At the HSE level, Ba₄O₃ in P-43m shows a conventional cell volume of 221.4 Å³ and a number of formula units Z of 1.

At the MS-PBEl level, Ti₆RuRh in I4/mmm shows a conventional cell volume (16 atoms) of 253.9 Å³ and a volume per atom of 15.87 Å³.

At the MS1 level, NaRuF₆ in R-3 shows a conventional cell volume (hexagonal axes) of 372.0 Å³, a number of atoms in the cell of 24 and a volume per atom of 15.50 Å³.

According to r²SCAN+D4, TeO₂ in P2₁/c has a conventional cell volume of 158.8 Å³, a number of formula units Z of 4 and a volume per atom of 13.23 Å³.

At the MACE-MPA-0 (machine-learned potential) level, InBi in F-43m shows a conventional cell volume (8 atoms) of 313.6 Å³ and a volume per atom of 39.20 Å³.

At the r²SCAN+rVV10 level, TaNbPd₆ in P-6m2 shows a conventional cell volume of 120.7 Å³ and a number of atoms in the cell of 8.

At the r²SCAN+rVV10 level, Y2TaTe5 in P-1 shows a conventional cell volume of 2061 Å³, a number of atoms in the cell of 64 and a volume per atom of 32.20 Å³.

According to rVV10, Ta₂Se in P4/nmm has a conventional cell volume (Z = 2) of 118.6 Å³.

At the r²SCAN level, Mg₃Mn₂N₄ in P2/m shows a conventional cell volume (18 atoms) of 202.9 Å³ and a volume per atom of 11.27 Å³.

According to r²SCAN, Hg₃BeSe₄ in I-42m has a conventional cell volume of 412.0 Å³ and a number of atoms in the cell of 16.

At the r²SCANh level, Al16GeSi7Se8 in I-4 shows a conventional cell volume of 1495 Å³, a number of formula units Z of 2 and a volume per atom of 23.36 Å³.

According to r²SCAN, LiAgAl2Se3Te in P1 has a conventional cell volume (Z = 1) of 203.4 Å³.

According to GGA-PBEsol, Zr₂HfTi₃O₂ in Imm2 has a conventional cell volume of 240.8 Å³ and a number of atoms in the cell of 16.

According to r²SCAN, W₅ReSi₁₂ in Cmme has a conventional cell volume of 961.2 Å³ and a number of atoms in the cell of 72.

According to r²SCAN+U, MgFe₂PdO₆ in R3 has a conventional cell volume (hexagonal axes) of 309.3 Å³, a number of atoms in the cell of 30 and a volume per atom of 10.31 Å³.

At the r²SCAN level, Ga₃HfSe₃S₂ in P3m1 shows a conventional cell volume (18 atoms) of 448.7 Å³ and a volume per atom of 24.93 Å³.

At the r²SCAN+SOC level, Ti2MoGa2 in C2/m shows a conventional cell volume of 156.1 Å³ and a number of atoms in the cell of 10.

At the PET-OMat-S (machine-learned potential) level, InN in F-43m shows a conventional cell volume of 128.8 Å³ and a number of formula units Z of 4.

At the GGA-PBEsol level, SrCuNiP2 in I-4m2 shows a conventional cell volume of 153.5 Å³ and a number of formula units Z of 2.

At the r²SCAN level, ZnSnF₆ in R-3 shows a conventional cell volume (hexagonal axes) of 318.7 Å³ and a number of atoms in the cell of 24.

At the r²SCAN+U level, FePtO₂ in R-3m shows a conventional cell volume (hexagonal axes) of 139.3 Å³, a number of atoms in the cell of 12 and a volume per atom of 11.61 Å³.

According to r²SCAN+U, Mn₈O₁₃F₃ in P1 has a conventional cell volume of 235.9 Å³, a number of atoms in the cell of 24 and a volume per atom of 9.830 Å³.

According to GGA-PBEsol, MnCo₃ in P-6m2 (remark: doubtful) has a conventional cell volume (Z = 1) of 40.63 Å³.

According to r²SCAN+rVV10, In₁₃N₃ in P3m1 has a conventional cell volume (16 atoms) of 356.3 Å³ and a volume per atom of 22.27 Å³.

According to r²SCAN+SOC, K₃AuC₄N₄ in R3c has a conventional cell volume (hexagonal axes, 72 atoms) of 1443 Å³.

According to r²SCAN+rVV10, As₂Te₂Se in P2₁/c has a conventional cell volume of 582.0 Å³ and a number of formula units Z of 4.

According to r²SCAN, Ta3Ru2Al in P4/mmm has a conventional cell volume (6 atoms) of 97.44 Å³.

At the PET-OMat-S (machine-learned potential) level, InAl₃Ga₂PAs₅ in Cm shows a conventional cell volume of 577.5 Å³, a number of formula units Z of 2 and a volume per atom of 24.06 Å³.

At the MACE-MPA-0 (machine-learned potential) level, NaNbO₃ in R3m shows a conventional cell volume (hexagonal axes) of 196.8 Å³ and a number of atoms in the cell of 15.

According to rev-vdW-DF2, AgInClBr in Amm2 has a conventional cell volume of 224.8 Å³, a number of atoms in the cell of 8 and a volume per atom of 28.10 Å³.

According to r²SCAN+D3(BJ), SbB5N6 in P-6m2 has a conventional cell volume of 130.3 Å³ and a number of formula units Z of 1.

According to r²SCAN, WNiPd₃ in Cm has a conventional cell volume of 140.3 Å³ and a number of formula units Z of 2.